Within r2SCAN+rVV10, C12H19N3O3 [P21] is found to have a unit cell volume (Z = 2) of 639.4 Å³.
Al2Se3 [Cm] was studied in PET-MAD-S 1.6+D3(BJ) (machine-learned potential), where its unit-cell volume (Z = 2) equals 227.6 Å³.